Computed values

| formula | symmetry | method | unit-cell volume (Z = 1) [Å³] |
|---|---|---|---|
| Bi2 Hf9 Hg2 Os7 | P4mm | r2SCAN+rVV10 | 385.2 |